DFT results

ZnPdSr2 (R3m) | PBEsol | volume: 32.1 Å³ per atom
RuxNi1−xSi (x = 0.25) (P213), random substitutional alloy | r2SCAN | volume: 11.6 Å³ per atom
GaCuO3 (R-3m) | r2SCAN | volume: 10.1 Å³ per atom
Na3ClBr2 (P-3m1) | PBEsol+SOC | volume: 24.7 Å³ per atom
Pt5ScSb (P4/mmm), under uniaxial strain of +1.2% in the [100] direction | HISS+SOC | volume: 17.0 Å³ per atom
Ag3Ru2As5 (Cmc21) | r2SCAN+rVV10 | volume: 17.6 Å³ per atom
VNbB3 (Cmcm) | r2SCAN | volume: 9.2 Å³ per atom
Mg3O2Se (Cmcm) | r2SCAN+rVV10 | volume: 14.7 Å³ per atom